First-principles data

Q: What does r2SCAN give for Ni13Ga9 (#12)?
A: The unit-cell volume is 525.8 Å³, the number of formula units Z is 2 and the volume per atom is 11.95 Å³.

Q: What does HSE06 give for Ba3Lu2O6 (#139)?
A: The unit-cell volume is 396.7 Å³, the number of atoms in the cell is 22 and the volume per atom is 18.03 Å³.

Q: What does r2SCAN give for Ca2SnTiO6 (Pmm2)?
A: The unit-cell volume (Z = 1) is 125.1 Å³.

Q: What does MACE-MPA-0 (machine-learned potential) give for TiGeSi (#43)?
A: The unit-cell volume (24 atoms) is 360.5 Å³.

Q: What does vdW-DF2 give for SnHgS2 (#187)?
A: The unit-cell volume is 269.2 Å³ and the number of atoms in the cell is 8.

Q: What does PET-OMAD-S+D3(BJ) (machine-learned potential) give for Al2SnI6 (#146)?
A: The unit-cell volume (hexagonal axes, 27 atoms) is 966.4 Å³.

Q: What does MACE-MPA-0 (machine-learned potential) give for Ti6In2O (#123)?
A: The unit-cell volume is 146.2 Å³ and the number of formula units Z is 1.

Q: What does MACE-MPA-0 (machine-learned potential) give for Fe14CoNi (#65)?
A: The unit-cell volume (32 atoms) is 378.4 Å³.

Task: estimate the vdW-DF3-opt1 result for InGaSbAs (#26).
Answer: unit-cell volume 228.5 Å³ and number of atoms in the cell 8

Q: What does MACE-MPA-0 (machine-learned potential) give for zinc diphosphide (ZnP2) (#194)?
A: The unit-cell volume is 98.68 Å³ and the number of atoms in the cell is 6.

Task: estimate the r²SCAN+rVV10 result for Na4AgAu (#124).
Answer: unit-cell volume 302.5 Å³ and number of atoms in the cell 12

Task: estimate the PBEsol result for MgZr2ScRu2 (I4/mmm).
Answer: unit-cell volume 444.0 Å³, number of formula units Z 4 and volume per atom 18.50 Å³